First-principles data

Q: What does r²SCAN+rVV10 give for a Cu3NbSe4(100)/Si(100) junction?
A: The minimum interfacial distance is 2.42 Å.